| Formula | Symmetry | Theory | Remark | net moment m per formula unit [Bohr magnetons] |
|---|---|---|---|---|
| FePtPdNi | Pmm2 | PBE | another spin order may be lower | 4.49 |
| Ba2CrO4 | Pnma | PBE+U | other calculations of this phase find no net moment | 2.00 |
| Zn4As2Se | C2 | r2SCAN+rVV10 | - | 0.00 |
| KMnF$_3$ | I4/mcm | DD-RSH-CAM | not the ground state | 5.0 |
| Sc$_5$GaN$_5$ | P4/mmm | r2SCAN | - | 0.00 |
| Gd$_3$WB$_7$ | Cmcm | r2SCAN | - | 0.00 |
| Fe$_4$Ti$_2$O$_9$ | P1 | r2SCAN+U | - | 0.00 |
| Mg$_{10}$Al$_6$B | P$\bar{3}$m1 | r2SCAN | - | 0.00 |
| PtZr$_2$N$_2$ | P$\bar{3}$m1 | r2SCAN | - | 0.00 |
| Sr$_2$Rh$_3$Ga | P6$_3$/mmc | r2SCAN | - | 0.00 |
| Dy$_2$PS | R$\bar{3}$m | r2SCAN | 4f moments left out | 0.00 |
| Mn$_5$B$_2$ | C2/c | r2SCAN | doubtful; another spin order may be lower | 1.00 |
| Ba$_{16}$AsO$_{15}$ | Im$\bar{3}$m | r2SCAN0 | - | 0.00 |
| LaCuGaGe | Cmcm | r2SCAN | - | 0.00 |
| La$_4$NiSb$_2$As$_2$ | P6$_3$/mmc | r2SCAN | - | 0.00 |
| Ir2ZrAl | P63/mmc | PBE | - | 0.00 |
| PdAgAu | Imm2 | r2SCAN | - | 0.00 |
| Cs3SbTe4 | I-43m | r2SCAN+rVV10 | - | 0.00 |
| Cs6MnGe2O8 | P-1 | r2SCAN | another spin order may be lower | 5.00 |
| BiCoGaO$_6$ | P321 | r2SCAN+U+rVV10 | - | 0.00 |
| Mn$_3$CrGeO$_7$ | P6$_3$ | r2SCAN | another spin order may be lower | 17.00 |
| Co3Ni12Cu | P4/mmm | r2SCAN | - | 14.29 |
| LiCuMnGeO$_4$ | I$\bar{4}$ | r2SCAN+U | the magnetic order is undecided | 0.00 |
| K$_2$Hg$_3$Se$_4$ | C222 | HSE06 | - | 0.00 |
| ScTiW$_2$B$_6$ | I4$_1$md | r2SCAN | - | 0.00 |
| Ru$_4$CuGa$_3$ | Im$\bar{3}$m | PBE | - | 0.00 |
| CsBa$_7$Zr$_8$O$_{24}$ | Pm$\bar{3}$m | r2SCAN | - | 0.00 |
| SrLa2Al2CrO9 | I4/mmm | HSE06 | - | 0.00 |
| NaScSn | Pnma | r2SCAN | - | 0.00 |
| fergusonite LuTaO$_4$ | C2/c | r2SCAN | - | 0.00 |
| ZrFe5Ga7 | Imm2 | r2SCAN | - | 11.41 |
| Li$_2$CuNi$_5$ | I4/mmm | PBEsol+SOC | another spin order may be lower | 1.57 |